Simulation summary

We ran r2SCAN on CoMnGe4 in I4/m, tetragonal and found that its K0 is 100 GPa. We ran r²SCAN+rVV10 on Hf4Sc3N8 in C2/m, monoclinic and found that its ρ is 8.83 g/cm^3, its energy relative to competing phases is 84 meV atom⁻¹, its atomization energy per atom is 7.22 eV/atom and its total density of states (TDOS) at EF is 0.11 per eV per atom. We ran r2SCAN on V4CrMn3 in P4/mmm and found that its net magnetic moment μ is 0.1 Bohr magnetons per atom. When non-crystalline Sb22Te65Se13 is calculated with r²SCAN+rVV10 (remark: a learned potential made the glass), the mass density is 5.75 g/cm^3. When AlZnAsS in R3m, rhombohedral is calculated with r2SCAN (remark: signs depend on the cell's orientation), the electronic contribution to the Pockels coefficient r51 is -1.14 pm/V, the electronic contribution to the Pockels coefficient r22 is -1.25 pm/V, the electronic contribution to the Pockels coefficient r13 is -1.13 pm/V and the electronic contribution to the Pockels coefficient r33 is 1.64 pm/V. We ran r²SCAN and HSE06 on KCuCO3F in Pmc2_1, orthorhombic and found that its static k value is 6. When AlGeTe in R-3m, rhombohedral (600 K) is calculated with r²SCAN+rVV10, the κL ∥ a (within one 100 nm grain) is 7.4 W/mK, the single-grain lattice thermal conductivity κl (b axis, 100 nm grain) is 7.4 W/mK and the phonon thermal conductivity in the c direction inside one 100 nm grain is 0.51 W/mK. We ran r²SCAN+rVV10 on MgPNS2 in I4_1cd, tetragonal and found that its ρ is 2.52 g/cm^3, its energy relative to competing phases is 41 meV atom⁻¹ and its atomization energy per atom is 4.20 eV/atom. When BiGa6In12 in P-1, triclinic is calculated with r2SCAN, the density of states at the Fermi level is 0.40 per eV per atom. We ran HSE06 on BaTaO2N in P4/mmm and found that its electronic contribution to the dielectric constant is 7.05, its refractive index (RI) is 2.66, its optical birefringence is 0.783, its below-bandgap Fresnel reflectance is 0.205 and its optical polarizability is 11.0 Å³ per formula unit. When AuPd2Nb in Pm, monoclinic is calculated with r2SCAN, the free-carrier plasma energy without interband screening is 3.96 eV, the minimum unscreened plasma energy over polarizations is 2.67 eV, the ħω of the lowest plasmon is 20.98 eV, the total solar absorptance of an opaque surface is 42 %, the visible transmittance T_vis at a film thickness of 10 nm is 15 % and the hyperbolic bandwidth is 0.00 eV. We ran r2SCAN on ilmenite KSbO3 (600 K) and found that its 50% thermal conductivity accumulation frequency is 66 cm^-1 and its 90% thermal conductivity accumulation frequency is 246 cm^-1. When IrPTe in Pmn2_1, orthorhombic is calculated with PBEsol, the Debye temperature from elastic constants is 371.1 K. We ran r2SCAN on IrNiBaGe2 in I-4m2, tetragonal and found that its λ_dip (reflectance) is 460 nm and its R at the reflectance dip is 37 %. When CuPt2La in R-3m, rhombohedral is calculated with r2SCAN, the hyperbolic bandwidth is 0.00 eV and the absorptive part ε2 of the interband dielectric function averaged from 800 to 2500 nm is 38. When MoGeAs in C2/m is calculated with r2SCAN, the average Bader volume per Mo atom is 14.9 Å^3, the average Bader volume per Ge atom is 17.4 Å^3 and the average Bader volume per As atom is 18.2 Å^3.